Simulation summary

At the SevenNet-l3i5 (machine-learned potential) level, GeInSbS<sub>4</sub> (I-4m2) shows a cell volume of 323.1 Å³ and a number of atoms in the cell of 14.
According to r²SCAN+rVV10, CdI2-type CoBr<sub>2</sub> has a cell volume of 72.93 Å³ and a number of atoms in the cell of 3.
At the DFT-PBEsol level, intermetallic Y<sub>4</sub>AuZn (P4/mmm) shows a cell volume of 152.4 Å³, a number of atoms in the cell of 6 and a volume per atom of 25.41 Å³.
At the DFT-r2SCAN level, intermetallic SrMnIn<sub>3</sub> (Pm-3m) shows a cell volume (5 atoms) of 136.2 Å³.
According to DFT-PBEsol, intermetallic Cu<sub>2</sub>PtNiAl<sub>4</sub> (P4/mmm) has a cell volume of 103.6 Å³ and a number of formula units Z of 1.
According to LAK, CsH2PO4 (P21/m) has a cell volume (16 atoms) of 228.8 Å³.
At the MACE-MPA-0 (machine-learned potential) level, intermetallic AgAu<sub>4</sub>In (P-6m2) shows a cell volume (Z = 1) of 114.0 Å³ and a volume per atom of 18.99 Å³.
At the MACE-MPA-0 (machine-learned potential) level, Tl4SeS (R-3m) shows a cell volume (hexagonal axes, 36 atoms) of 1250 Å³.
According to PET-OMat-S (machine-learned potential), potassium yttrium bismuth selenide (K<sub>2</sub>YBiSe<sub>4</sub>) (P2/m) has a cell volume (8 atoms) of 244.1 Å³.
At the SevenNet-0 (machine-learned potential) level, Ge<sub>2</sub>ZrSiO<sub>6</sub> (P4/mmm) shows a cell volume of 122.2 Å³ and a number of formula units Z of 1.
According to DFT-r2SCAN, intermetallic LuFe<sub>2</sub> (P6<sub>3</sub>/mmc) has a cell volume (Z = 4) of 189.2 Å³.
According to rMS-RPBEl, Pt2Si3 (P63/mmc) has a cell volume of 158.6 Å³ and a number of atoms in the cell of 10.